We ran r²SCAN+U on Bi$_2$MgNiO$_6$ (P2$_1$/c, No. 14) (remark: has imaginary modes) and found that its most negative phonon frequency is -283 1/cm. When B$_2$Ba$_2$O$_6$V (C2/m, No. 12) (evaluated at temperature T = 600 K) is calculated with r²SCAN+U, the phonon thermal conductivity along the a axis is 1.9 W/(m K), the phonon thermal conductivity along b is 1.6 W/(m K) and the LTC along the c-axis is 1.1 W/(m K).